Computed values

Task: estimate the rMS-RPBEl result for SrPdSn3 (space group Fmm2, #42).
Answer: volume of the conventional unit cell (Z = 4) 529.6 Å³

Q: What does GFN1-xTB (tight binding) give for SnGeSi6 (space group Amm2)?
A: The volume of the conventional unit cell is 373.2 Å³ and the number of atoms in the cell is 16.

Task: estimate the r2SCAN meta-GGA result for Y2Co3Al (space group P3_121, #152).
Answer: volume of the conventional unit cell 300.2 Å³, number of atoms in the cell 18 and volume per atom 16.68 Å³

Q: What does DFT (PBE) give for LiYNCl (space group R3m)?
A: The volume of the conventional unit cell (hexagonal axes, Z = 3) is 200.3 Å³.

Task: estimate the r2SCAN+rVV10 result for CdSn2O2Cl2 (space group C2/m, #12).
Answer: volume of the conventional unit cell (Z = 2) 295.4 Å³

Task: estimate the r2SCAN meta-GGA result for Nd4Ti7O20 (space group P2/c, #13).
Answer: volume of the conventional unit cell (Z = 2) 808.5 Å³ and volume per atom 13.04 Å³

Q: What does PET-OMat-S (machine-learned potential) give for Ga2AlInO6 (space group R3, #146)?
A: The volume of the conventional unit cell (hexagonal axes) is 312.7 Å³, the number of formula units Z is 3 and the volume per atom is 10.42 Å³.

Q: What does DFT-LDA give for SrSc2ZrO6 (space group R32, #155)?
A: The volume of the conventional unit cell (hexagonal axes) is 361.9 Å³ and the number of formula units Z is 3.